Task: estimate the r²SCAN result for DyOs2SiC in Cmcm.
Answer: density 12.82 g/cm³ and states at Fermi level 0.408 per eV per atom

Task: estimate the r2SCAN+rVV10 with HSE06 band edges result for an As-for-Te substitution (As_{Te}) in Cs2Te2 in Pbam.
Answer: zero phonon line (hole capture at charge -1) 0.93 eV, relaxation energy (hole capture at charge -1) 0.31 eV, mean phonon energy (hole capture at charge -1) 12 meV, lower bound on the Huang Rhys factor (hole capture at charge -1) 25.4, classical barrier to nonradiative capture (hole capture at charge -1) 0.31 eV and emission peak if radiative (hole capture at charge -1) 0.62 eV

Q: What does HSE give for NiGeO3 in C2/c (temperature: 300) (remark: without scattering by spins)?
A: The lattice thermal conductivity in its best direction at 300 K by the Boltzmann equation in HSE06 is 16.10 W/(m K), the mean lattice thermal conductivity with one isotope of each element at 300 K by the Boltzmann equation in HSE06 is 11.40 W/(m K), the lattice thermal conductivity along a at 300 K by the Boltzmann equation in HSE06 is 9.10 W/(m K), the lattice thermal conductivity along b at 300 K by the Boltzmann equation in HSE06 is 9.24 W/(m K) and the lattice thermal conductivity along c at 300 K by the Boltzmann equation in HSE06 is 14.15 W/(m K).

Q: What does r²SCAN give for Y2Mg3Cu2 in C2/m (remark: metallic, and in good metals electrons carry most of the heat)?
A: The bulk over shear modulus is 2.70, the longitudinal sound speed is 4.49 km/s, the transverse sound speed is 2.24 km/s, the mean sound speed is 2.51 km/s, the Debye temperature is 267 K and the minimum lattice thermal conductivity is 0.64 W/(m K).